Simulation summary

| Compound | Space group | System | Method | Average volume per atom [Å3/atom] |
|---|---|---|---|---|
| As1 Pd5 Ta1 | #123 | - | DFT-r2SCAN | 16.0 |
| Li2 Mg1 O4 Pd1 | #10 | - | DFT-r2SCAN | 9.2 |
| H10 Mg3 Sr2 | #12 | - | DFT-r2SCAN | 11.5 |
| Ag1 Cl2 Cs2 F4 Tl1 | #139 | - | DFT-r2SCAN | 23.4 |
| K2C4O2S2·2H2O | #14 | - | r2SCAN+rVV10 | 14.0 |
| Hf1 O6 Sc1 Ta1 | #163 | -2.25% (0001) biaxial strain | DFT-HSE06 | 11.8 |
| Cs3KH4 | Cmmm | - | r2SCAN+rVV10 | 28.9 |
| Hg3 La2 Si2 Zn3 | #5 | - | SevenNet-0 (machine-learned potential) | 21.8 |